Calculated properties

Hf2SiTe2 (R3m)
functional: r2SCAN+rVV10
unit cell volume (hexagonal axes): 390.3 Å³
number of atoms in the cell: 15
volume per atom: 26.02 Å³

RbNbCl6 (R-3m)
functional: r2SCAN+rVV10
unit cell volume (hexagonal axes): 666.3 Å³
number of atoms in the cell: 24

S1 Se1 W1 (Cm)
functional: PBE+D3(BJ)
unit cell volume (Z = 4): 223.9 Å³

Ca1 Ga1 N1 Si1 (P4/nmm)
functional: LDA
unit cell volume: 129.1 Å³
number of atoms in the cell: 8

magnesium zinc sulfide (MgZnS2) (P-4m2)
functional: PET-MAD-S 1.6 (machine-learned potential)
unit cell volume: 84.30 Å³
number of atoms in the cell: 4

Ta3Zr5 intermetallic (P4/mmm)
functional: r2SCAN
unit cell volume: 168.2 Å³
number of formula units Z: 1
volume per atom: 21.02 Å³

S3 Se3 Ti1 Zr1 (Pm)
functional: r2SCAN+D3(BJ)
unit cell volume: 169.2 Å³
number of atoms in the cell: 8

LaRuIrP2 (I-4m2)
functional: rVV10+SOC
unit cell volume: 185.5 Å³
number of atoms in the cell: 10

AuInBi (F-43m)
functional: r2SCAN
unit cell volume (12 atoms): 319.7 Å³
volume per atom: 26.64 Å³

B2 Ba1 Ca1 O6 Sr1 (Cm)
functional: PBEsol
unit cell volume: 285.4 Å³
number of atoms in the cell: 22
volume per atom: 12.97 Å³

LaPd2AsP (I4mm)
functional: r2SCAN
unit cell volume (10 atoms): 186.4 Å³

As2 Si1 Te4 (P4_2/m)
functional: r2SCAN+rVV10
unit cell volume: 474.9 Å³
number of formula units Z: 2

magnesium aluminum oxide (Mg7Al22O40) (Cm)
functional: r2SCAN
unit cell volume (Z = 2): 1292 Å³

MnTiO3-I
functional: HSE06
unit cell volume (hexagonal axes): 324.6 Å³
number of formula units Z: 6

Tl2MnF4 (I4/mmm)
functional: r2SCAN+U
unit cell volume: 245.8 Å³
number of formula units Z: 2

palladium gallium thorium oxide (Pd4GaTh2O3) (I4/mmm)
functional: r2SCAN
unit cell volume (40 atoms): 636.0 Å³

KAu2 intermetallic (P6/mmm)
functional: r2SCAN
unit cell volume: 83.64 Å³
number of atoms in the cell: 3

YZnGa intermetallic (P-6m2)
functional: r2SCAN
unit cell volume (3 atoms): 60.11 Å³

titanium niobium aluminum carbide (TiNb2AlC2) (P3m1)
functional: PET-OMat-S (machine-learned potential)
unit cell volume: 160.7 Å³
number of atoms in the cell: 12

CuCrF6 (P312)
functional: r2SCAN+U
unit cell volume (8 atoms): 84.16 Å³

titanium niobium germanide (TiNbGe4) (F222)
functional: PBEsol
unit cell volume (24 atoms): 376.3 Å³
volume per atom: 15.68 Å³

Ac2 As1 Mg1 Si1 (P4/nmm)
functional: r2SCAN
unit cell volume (Z = 2): 296.7 Å³

HfSi2N4 (P21/m)
functional: PBEsol
unit cell volume (14 atoms): 171.4 Å³

scandium tantalum niobium oxide (Sc2TaNbO8) (Immm)
functional: MS-PBEl
unit cell volume (24 atoms): 291.7 Å³